* Bi2TeO6 in P21/c: r2SCAN+D4 (remark: without LO-TO splitting) maximum zone-center phonon frequency (no LO-TO splitting) 797 cm^-1